Calculated properties

| Formula | Symmetry | Method | Result |
|---|---|---|---|
| La3Al4Si6 | P-3m1 | r2SCAN | ε_2 at 3 eV excluding the intraband (Drude) term 17; ε_2 at 5 eV excluding the intraband (Drude) term 9.5 |
| SrRhPtGe2 | I-4m2 | r2SCAN | ε_2 at 3 eV excluding the intraband (Drude) term 13; ε_2 at 5 eV excluding the intraband (Drude) term 6.1 |
| Y4Pt3Au | Pmm2 | r2SCAN | ε_2 at 3 eV excluding the intraband (Drude) term 11; ε_2 at 5 eV excluding the intraband (Drude) term 7.4 |
| CaNiAgGe2 | I-4m2 | r2SCAN | ε_2 at 0.5 eV excluding the intraband (Drude) term 43; ε_2 at 0.75 eV excluding the intraband (Drude) term 25; ε_2 at 1 eV excluding the intraband (Drude) term 15; ε_2 at 1.25 eV excluding the intraband (Drude) term 11; ε_2 at 1.5 eV excluding the intraband (Drude) term 9.9; ε_2 at 2 eV excluding the intraband (Drude) term 8.5 |
| Mg2Pt5In | Pbam | r2SCAN | ε_2 at 3 eV excluding the intraband (Drude) term 12; ε_2 at 5 eV excluding the intraband (Drude) term 6.5 |
| Sn2SbTe4 | Cmmm | r²SCAN+rVV10 | ε_2 at 3 eV excluding the intraband (Drude) term 22; ε_2 at 5 eV excluding the intraband (Drude) term 2.6 |
| Pd4In3Ga | P4/mmm | r2SCAN | ε_2 at 3 eV excluding the intraband (Drude) term 8.7; ε_2 at 5 eV excluding the intraband (Drude) term 7.3 |
| Y4AsS3 | Pm-3m | r2SCAN | ε_2 at 3 eV excluding the intraband (Drude) term 2.3; ε_2 at 5 eV excluding the intraband (Drude) term 4.9 |
| CuZn3 | P63/mmc | r2SCAN | ε_2 at 3 eV excluding the intraband (Drude) term 21; ε_2 at 5 eV excluding the intraband (Drude) term 4.2 |
| SrLa4Al5 | P4/mmm | r2SCAN | ε_2 at 3 eV excluding the intraband (Drude) term 10; ε_2 at 5 eV excluding the intraband (Drude) term 4.4 |
| CaAg2Sn2 | C2/m | r2SCAN | ε_2 at 3 eV excluding the intraband (Drude) term 10; ε_2 at 5 eV excluding the intraband (Drude) term 5.7 |
| Ni5PdP2 | Immm | r2SCAN | ε_2 at 0.5 eV excluding the intraband (Drude) term 71; ε_2 at 0.75 eV excluding the intraband (Drude) term 48; ε_2 at 1 eV excluding the intraband (Drude) term 30; ε_2 at 1.25 eV excluding the intraband (Drude) term 26; ε_2 at 1.5 eV excluding the intraband (Drude) term 24; ε_2 at 2 eV excluding the intraband (Drude) term 18 |
| MgPd4Ga2Al | R-3m | r2SCAN | ε_2 at 3 eV excluding the intraband (Drude) term 7.0; ε_2 at 5 eV excluding the intraband (Drude) term 6.9 |
| Nb2Mo3 | I4/mmm | r2SCAN | ε_2 at 3 eV excluding the intraband (Drude) term 20; ε_2 at 5 eV excluding the intraband (Drude) term 20 |
| CaPt2GaGe | P4/nmm | r2SCAN | ε_2 at 3 eV excluding the intraband (Drude) term 6.5; ε_2 at 5 eV excluding the intraband (Drude) term 6.4 |
| Hf4Zn | I4/mmm | r2SCAN | ε_2 at 3 eV excluding the intraband (Drude) term 15; ε_2 at 5 eV excluding the intraband (Drude) term 8.9 |